Calculated properties

compound  space group  case  functional  remark  result  measured
KNaLiP₇  Pbca, orthorhombic  -  r2SCAN  -  mean atomic volume 24.1 Å3/atom  -
Sr3WO6  P21/c  at 300 K  r2SCAN  -  lattice thermal conductivity 1.7 W/m-K; monoisotopic lattice thermal conductivity 1.7 W/m-K; phonon thermal conductivity for a grain size of 100 nm 1.5 W/m-K; phonon thermal diffusivity 0.73 mm²/s; ρc_v 2.29 MJ/(m³ K); heat-capacity-weighted anharmonic linewidth (% of frequency) 5.0  -
Ti₃SiO  Cmcm, orthorhombic  -  r2SCAN  -  C44 122 GPa; C55 130 GPa; C66 149 GPa  -
Sc₄Pd₃Zn  P4/mmm, tetragonal  (1 0 0) facet, top layer 4 Sc, then Pd₃Zn  r2SCAN  -  E_vac − E_F 3.54 eV  -
Y₂ZnFe₃  R3̄m, rhombohedral  -  r2SCAN  doubtful  bulk modulus K 78 GPa  -
CrSi  P213  (111) surface, ending in Cr over 3 Si  r2SCAN  -  E_vac − E_F 4.08 eV  CrSi (P213): work function = 3.47 eV (298 K)
Sc4Ni2CuAg  R-3m  -  r2SCAN  -  maximum ρλ over the transport axes 9.41 ×10⁻¹⁶ Ω m²  -
MgPd2PtB  P4/mmm  -  r2SCAN  -  highest NQR transition frequency for Pd 11.0 MHz; principal EFG component V_zz at the B site -0.56 ×10²¹ V/m²; B-site field-gradient asymmetry parameter 0.00; B quadrupolar coupling magnitude 0.554 MHz; highest NQR transition frequency for B 0.277 MHz  -
NaPO2F2  P-1  -  r2SCAN  -  m*_DOS (electrons) 0.59 mₑ; effective density of states at the conduction band edge at room temperature 1.1e+19 cm^-3; energy separation to the next conduction band 2.26 eV; m_h* 39 mₑ; DOS effective mass m*_DOS (holes) 17 mₑ; valence-band effective DOS at room temperature 1.7e+21 cm^-3  -
CaAgAs  P4/nmm, tetragonal  -  r2SCAN  -  energy above the convex hull 51 meV/atom; E_coh 3.46 eV per atom; ρ_calc 5.63 g/cm^3  -
CaLa₂Pd₄Al₃  P4̄m2, tetragonal  -  r2SCAN  -  average Bader charge of Ca 1.25 e; average Bader charge of La 1.54 e; average Bader charge of Pd -1.88 e; average Bader charge of Al 1.07 e  -
La₄SbTe₂Se  P2/m, monoclinic  -  r2SCAN+rVV10  -  shortest La–Se distance 3.09 Å; shortest La–Sb distance 3.16 Å; shortest La–Te distance 3.23 Å  -